DFT results

* intermetallic La$_3$RhSn$_3$ (C2/m): r2SCAN distance to the convex hull 33 meV atom⁻¹, cohesive energy (E$_{coh}$) 4.75 eV/atom, DOS at E$_F$ 0.60 per eV per atom, unrenormalized Sommerfeld coefficient γ$_0$ 9.94 mJ/(mol K²), mass per unit volume 7.24 g/cm^3, formation energy E$_f$ calculated with spin–orbit coupling (SOC) -0.896 eV/atom
* intermetallic Co$_2$CuAl$_4$ (R$\bar{3}$m): PBEsol+DMFT electronic specific heat coefficient 6.559 mJ/(mol K²)
* Ag$_5$AtF$_4$ (C2/m): r2SCAN distance to the convex hull 18 meV atom⁻¹, DOS at E$_F$ 0.017 per eV per atom, unrenormalized Sommerfeld coefficient γ$_0$ 0.4 mJ/(mol K²), mass per unit volume 8.06 g/cm^3, formation energy E$_f$ calculated with spin–orbit coupling (SOC) -0.940 eV/atom
* Au$_2$SnO$_4$ (gold tin oxide) (Amm2): PET-MAD, harmonic, at constant volume, on a structure that the potential relaxed and DFT didn't harmonic vibrational heat capacity at T = 298 K using a machine-learning force field (MLFF) 135.8 J/(mol K)